DFT results

According to SevenNet-l3i5 (machine-learned potential), Cs2Cu2Cd2Se3S (Cm) (+2.25% uniaxial strain along [100]) has a volume of 31.0 Å³/atom.